## hcp Cu (P6_3/mmc)
EAM (force field) results
volume of the conventional unit cell: 23.56 Å³
number of atoms in the cell: 2

## CuSrP (P6_3/mmc)
PET-OMAD-S (machine-learned potential) results
conventional cell volume: 120.4 Å³
number of atoms in the cell: 6

## Sr2TiSnO6 (P4/mbm)
r2SCAN results
unit cell volume: 252.5 Å³
number of atoms in the cell: 20

## CdCaOS (P6_3mc)
SG4 results
cell volume (Z = 2): 153.6 Å³

## berlinite-type GaPO4
r2SCAN results
unit cell volume (Z = 3): 230.8 Å³

## NbCr3Ag2O8 (R-3m)
PBE+U results
cell volume V (hexagonal axes, Z = 3): 526.3 Å³

## GeS2 (I-42d)
HSE06 results
volume of the unit cell (12 atoms): 296.1 Å³

## NbHf2C2 (R-3m)
HSE06 results
cell volume (hexagonal axes, Z = 3): 213.0 Å³
volume per atom: 14.20 Å³

## LiSb2GaSe5 (P3m1)
PBE+D3(BJ) results
conventional cell volume: 205.0 Å³
number of formula units Z: 1
volume per atom: 22.78 Å³

## V2RbBr8 (P-1)
r2SCAN+U+rVV10 results
cell volume (Z = 2): 777.7 Å³
volume per atom: 35.35 Å³

## PbYSbI2 (P3m1)
r2SCAN+rVV10 results
unit cell volume (Z = 1): 183.2 Å³

## TiIF3 (Cmcm)
r2SCAN+D4 results
conventional cell volume (20 atoms): 440.0 Å³
volume per atom: 22.00 Å³

## ZnO (P6_3mc)
PBEsol results
cell volume V (8 atoms): 94.81 Å³
volume per atom: 11.85 Å³

## Ta2W3C2N3 (P3m1)
PET-OMAD-S (machine-learned potential) results
volume of the conventional unit cell (Z = 1): 104.2 Å³

## Ti3Mo (Cmmm)
PBEsol results
unit-cell volume: 254.8 Å³
number of formula units Z: 4
volume per atom: 15.93 Å³

## NbAlBa2O6 (Fm-3m)
PBEsol results
conventional cell volume: 499.4 Å³
number of atoms in the cell: 40

## Ir7Nb (Fm-3m)
GFN1-xTB (tight binding) results
cell volume V (Z = 4): 481.3 Å³

## Ru5V4Sc (P4/mmm)
PBEsol results
conventional cell volume: 136.5 Å³
number of formula units Z: 1
volume per atom: 13.65 Å³

## Ni2Pt2Fe (R-3m)
EAM (force field) results
volume of the unit cell (hexagonal axes, Z = 3): 191.6 Å³

## Au2InSb (R-3m)
mBEEF results
unit cell volume (hexagonal axes): 268.4 Å³
number of formula units Z: 3
volume per atom: 22.36 Å³

## C (R-3m)
optB86b-vdW results
unit cell volume (hexagonal axes): 108.2 Å³
number of atoms in the cell: 12
volume per atom: 9.013 Å³

## Au2ClBr (I4_1md)
SevenNet-0+D3(BJ) (machine-learned potential) results
conventional cell volume (16 atoms): 427.4 Å³

## SnRuCa (P4/nmm)
PET-OMAD-S (machine-learned potential) results
unit cell volume: 138.3 Å³
number of atoms in the cell: 6

## GaAu5Ca (I-4m2)
r2SCAN results
unit-cell volume (14 atoms): 268.3 Å³